Computed values

At the DFT (r2SCAN) level, PtVTa2 in No. 131 shows a Fermi-level density of states of 0.72 per eV per atom.
According to DFT (r2SCAN), MnCu5Zn6 in Immm has a Fermi-level density of states of 0.29 per eV per atom.
According to DFT (r2SCAN), In2AgIr2La5 in No. 127 has a Fermi-level density of states of 0.57 per eV per atom.
At the DFT (r2SCAN) level, Zn3Ag4Mg4 in No. 139 shows a Fermi-level density of states of 0.27 per eV per atom.
At the DFT (r2SCAN) level, RuCr2V3 in No. 123 shows a Fermi-level density of states of 0.44 per eV per atom.
According to DFT (r2SCAN), GaRh2Mg in No. 225 has a Fermi-level density of states of 0.28 per eV per atom.
At the r2SCAN+U level, NiAg2F5 in No. 55 shows a Fermi-level density of states of 0.17 per eV per atom.
According to DFT (r2SCAN), Pt3Rh12Fe in No. 123 has a Fermi-level density of states of 1.33 per eV per atom.
At the DFT (r2SCAN) level, Pt7SrBa2B2 in No. 166 shows a Fermi-level density of states of 0.18 per eV per atom.
At the DFT (r2SCAN) level, MnFeGa in Pnma shows a Fermi-level density of states of 0.51 per eV per atom.
At the DFT (r2SCAN) level, ZnMnHf2 in No. 123 shows a Fermi-level density of states of 0.73 per eV per atom.
According to DFT (r2SCAN), Ga3RhScY2Ge2 in No. 38 has a Fermi-level density of states of 0.25 per eV per atom.
According to DFT (r2SCAN), TiFe4Al3 in P4/mmm has a Fermi-level density of states of 0.43 per eV per atom.
At the DFT (r2SCAN) level, Au3Ag4Mn in No. 12 shows a Fermi-level density of states of 0.35 per eV per atom.
At the DFT (r2SCAN) level, SnNi4Lu in No. 216 shows a Fermi-level density of states of 0.69 per eV per atom.
At the DFT (r2SCAN) level, Zr3Ag2Zn in P4/mmm shows a Fermi-level density of states of 0.68 per eV per atom.
At the DFT (r2SCAN) level, SrLaSi3 in Cmcm shows a Fermi-level density of states of 0.46 per eV per atom.
According to DFT (r2SCAN), La2YGa2 in P4/mbm has a Fermi-level density of states of 1.02 per eV per atom.
According to DFT (r2SCAN), AgPt5Y6 in No. 71 has a Fermi-level density of states of 0.58 per eV per atom.
At the DFT (r2SCAN) level, Zr3Ru4P4 in Immm shows a Fermi-level density of states of 0.42 per eV per atom.
At the DFT (r2SCAN) level, Mg4LaCa in No. 44 shows a Fermi-level density of states of 0.98 per eV per atom.
According to DFT (r2SCAN), MgNiPt6 in P4/mmm has a Fermi-level density of states of 0.89 per eV per atom.
According to DFT (r2SCAN), Sr4GeBi in C2/c has a Fermi-level density of states of 0.23 per eV per atom.
According to DFT (r2SCAN), GaAgAu2 in No. 14 has a Fermi-level density of states of 0.28 per eV per atom.